First-principles data

We ran r2SCAN on vlodavetsite (Ca₂Al(SO₄)₂ClF₂·4H₂O) and found that its 298 K rms displacement ⟨u_c²⟩^(1/2) of calcium atoms is 0.086 Å, its rms displacement of Ca perpendicular to c at 298 K is 0.104 Å, its 298 K rms displacement ⟨u_c²⟩^(1/2) of aluminum atoms is 0.079 Å, its rms displacement of Al perpendicular to c at 298 K is 0.111 Å, its 298 K rms displacement ⟨u_c²⟩^(1/2) of hydrogen atoms is 0.172 Å and its rms displacement of H perpendicular to c at 298 K is 0.183 Å.